Calculated properties

NaAlSe<sub>2</sub>(100) (I4/mcm, tetragonal) (3.8-Å-thick slab) was studied in DFT (r2SCAN), where its surface energy σ equals 0.19 J m-2.

PbMg<sub>16</sub>Hf<sub>15</sub>N<sub>32</sub>(100) (P-4m2, tetragonal) was studied in DFT (r2SCAN), where its surface energy σ equals 1.29 J m-2.

Within DFT (r2SCAN), theta-Al<sub>2</sub>O<sub>3</sub>(001) (top layer O, then Al) is found to have a surface energy σ of 1.74 J m-2. As measured, Al2O3 (phase not stated) has a mean surface energy of 0.9 J/m².

Within r²SCAN+rVV10, ZnBeSi<sub>2</sub>N<sub>4</sub>(100) (Pc, monoclinic) is found to have a surface energy σ of 2.55 J m-2.